Compound  Space group  System  Functional  Volume [Å³ per atom]
tetragonal ordered AgIn0.5Ga0.5Te2  I-4  pressure: 8 GPa  HSEsol  27.6